strontium sulfide Sr6S5 [C2/m]
functional: r²SCAN+rVV10
hole effective mass at 15° from the c* axis: 2.6 m_e
hole effective mass at 15° from the a axis: 5.0 m_e
effective hole mass parallel to b: 5.7 m_e

Rb2LaNpSe4 [P2/m]
functional: r²SCAN+rVV10
effective hole mass parallel to b: 0.30 m_e
hole effective mass along [101]: 9.9 m_e

strontium yttrium silver sulfide SrYAgS3 [Cmcm]
functional: r²SCAN
m*h,a: 0.81 m_e
hole effective mass along c: 0.95 m_e
effective hole mass parallel to b: 1.9 m_e

Tl2PdI2Cl2 [Pmm2]
functional: r²SCAN+rVV10
m*h,a: 0.48 m_e
effective hole mass parallel to b: 0.80 m_e
hole effective mass along c: 0.82 m_e

aluminum titanium niobium oxide AlTiNbO6 [P4_2nm]
functional: r²SCAN
ab-plane hole mass: 1.7 m_e
hole effective mass along c: 2.4 m_e

lithium copper plutonium selenide LiCuPuSe3 [Cmcm]
functional: r²SCAN
hole effective mass along c: 1.8 m_e
m*h,a: 6.9 m_e

C8H12O5 [P-1]
functional: r²SCAN+rVV10
effective mass of holes at an angle of 2° to [110]: 4.2 m_e
effective mass of holes at an angle of 5° to [1−10]: 40 m_e

HgTi2Br6 [C2/m]
functional: r²SCAN+U+rVV10
hole effective mass at 6° from the c axis: 0.71 m_e
hole mass 6° off the bc-plane normal: 1.8 m_e
effective hole mass parallel to b: 2.4 m_e

CsCmMo2O8 [Pccm]
functional: r²SCAN
m*h,a: 4.4 m_e
hole effective mass along c: 43 m_e

Rb2Hg(SeO3)2 [R-3m]
functional: r²SCAN
ab-plane hole mass: 7.4 m_e
hole effective mass along c: 13 m_e

ordered Cs0.4Rb0.6F [C2/m]
functional: r²SCAN
effective hole mass parallel to b: 12 m_e
mh* normal to the bc plane: 25 m_e
hole effective mass along c: 33 m_e

C30H30N6O4 [P-1]
functional: r²SCAN+rVV10
mh* (8° from b*): 2.9 m_e
hole effective mass at 8° from the a axis: 4.2 m_e

sodium silver oxide Na3AgO2 [Ibam]
functional: r²SCAN
hole effective mass along c: 0.44 m_e
m*h,a: 1.4 m_e
effective hole mass parallel to b: 3.5 m_e

calcium gallium sulfide [Cccm]
functional: r²SCAN
effective hole mass parallel to b: 0.51 m_e
m*h,a: 1.3 m_e
hole effective mass along c: 1.3 m_e

Na2AcNpCl8 [P2/m]
functional: r²SCAN+rVV10
hole effective mass along c: 3.4 m_e

SrCo(PO4)2 [P-1]
functional: r²SCAN+U
hole mass 10° off the bc-plane normal: 4.2 m_e
mh* (20° from b*): 12 m_e
hole effective mass at 17° from the c axis: 20 m_e

RbTl2Zn2F7 [I4/mmm]
functional: r²SCAN
ab-plane hole mass: 1.4 m_e
hole effective mass along c: 21 m_e

Cr3SeI4Cl3 [P3m1]
functional: r²SCAN+U+rVV10
ab-plane hole mass: 1.0 m_e
hole effective mass along c: 4.9 m_e

α-anhydrous oxalic acid
functional: r²SCAN+rVV10
m*h,a: 2.9 m_e
effective hole mass parallel to b: 4.5 m_e
hole effective mass along c: 6.4 m_e

TlCmS2 [R-3m]
functional: r²SCAN+rVV10
ab-plane hole mass: 0.71 m_e
hole effective mass along c: 0.27 m_e

KCr3S5 [C2/m]
functional: r²SCAN
hole effective mass at 19° from the c axis: 4.0 m_e
effective hole mass parallel to b: 4.4 m_e
hole mass 19° off the bc-plane normal: 13 m_e

magnesium nickel manganese oxide Mg30NiMnO32 [P4/mmm]
functional: r²SCAN+U
ab-plane hole mass: 23 m_e
hole effective mass along c: 2.8 m_e

K2Te2O7 [Imma]
functional: r²SCAN
effective hole mass parallel to b: 1.6 m_e
hole effective mass along c: 2.2 m_e
m*h,a: 4.8 m_e

cesium ruthenium fluoride CsRuF5 [C2/c]
functional: r²SCAN
hole effective mass along c: 3.6 m_e